{"formula": "ScRuN", "sg": "P3", "xc": "r²SCAN", "unit cell volume [Å³]": 880.6, "number of atoms in the cell": 72, "volume per atom [Å³]": 12.23}